Calculated properties

compound, symmetry, method, strongest Raman line efficiency [×10⁻⁹ per cm per sr], total Raman efficiency [×10⁻⁹ per cm per sr]
L10 FeNi, P4/mmm, r2SCAN meta-GGA, 0, 0